First-principles data

Task: estimate the PBEsol, at the ground state's structure result for takedaite (Ca₃(BO₃)₂).
Answer: estimated EC − E_5d(Ce³⁺) 1.06 eV

Task: estimate the r2SCAN+U, at the ground state's structure result for stillwellite-type LaGeBO₅ in P3₁.
Answer: estimated EC − E_5d(Ce³⁺) 0.01 eV

Q: What does r2SCAN+U, at the ground state's structure give for beta-Y₂Si₂O₇?
A: The estimated EC − E_5d(Ce³⁺) is 0.69 eV.

Task: estimate the r2SCAN+U, at the ground state's structure result for LiSr₄B₃N₆ in Im3̄m.
Answer: estimated EC − E_5d(Ce³⁺) 0.05 eV

Q: What does PBEsol, at the ground state's structure give for Gd₂O₂(CO₃) in Pnma?
A: The estimated EC − E_5d(Ce³⁺) is 0.52 eV.